When IrY4TeSe2 (No. 10) is calculated with r2SCAN+rVV10, the slope of ln(magnetic moment) vs. ln(volume) is 5.25 and the incompressibility K is 68.5 GPa.
We ran r2SCAN on TaCr3S8 (No. 166) and found that its slope of ln(magnetic moment) vs. ln(volume) is 0.60 and its incompressibility K is 51.0 GPa.
We ran r2SCAN+rVV10 on SnIrSr5N2 (No. 123) and found that its slope of ln(magnetic moment) vs. ln(volume) is 0.28 and its incompressibility K is 51.4 GPa.
When Ga2Co4Y2Ca (No. 12) is calculated with r2SCAN, the slope of ln(magnetic moment) vs. ln(volume) is 1.06 and the incompressibility K is 83.5 GPa.
When MnY3C3 (No. 63) is calculated with r2SCAN, the slope of ln(magnetic moment) vs. ln(volume) is 3.50 and the incompressibility K is 119 GPa.
When C4H8CuN2O6 (No. 14) is calculated with r2SCAN+rVV10, the slope of ln(magnetic moment) vs. ln(volume) is -0.03 and the incompressibility K is 17.0 GPa.
When FeNb2Si2 (No. 71) is calculated with r2SCAN, the slope of ln(magnetic moment) vs. ln(volume) is 2.13 and the incompressibility K is 199 GPa.
We ran r2SCAN on Fe5WSi4 (No. 123) and found that its slope of ln(magnetic moment) vs. ln(volume) is 8.78 and its incompressibility K is 245 GPa.